Calculated properties

formula  symmetry  theory  excess of occupied over unoccupied states in the immediate vicinity of EF [%]  min(DOS just below EF, DOS just above EF) [per eV per atom]
Sc4SeS3  #65  DFT-r2SCAN  -8  0.45